Zn0.9375Cd0.0625Te/Hg0.3125Mg0.6875Se on ZnTe(001) by HSE06 with spin–orbit coupling → conduction band offset of Hg0.3125Mg0.6875Se with respect to Zn0.9375Cd0.0625Te -1.022 eV, valence band offset of Zn0.9375Cd0.0625Te with respect to Hg0.3125Mg0.6875Se 0.968 eV, theoretical bandgap of Zn0.9375Cd0.0625Te 1.915 eV, theoretical bandgap of Hg0.3125Mg0.6875Se 1.861 eV
Pd2Cu2Au5 [P-1, triclinic] by DFT (r2SCAN) → density of states at the Fermi level with spin-orbit coupling 0.29 per eV per atom
NaCaP3O9 [P-1, triclinic] by DFT (r2SCAN) → bandgap pressure coefficient αP 62.3 meV/GPa, theoretical change in band gap per unit volumetric strain -3.57 eV, theoretical dE_g^dir/d ln V -3.91 eV, bulk modulus −V(∂P/∂V) 57.3 GPa
K2S2O6 [P321] by DFT (r2SCAN) → VB1–VB2 splitting 0.00 eV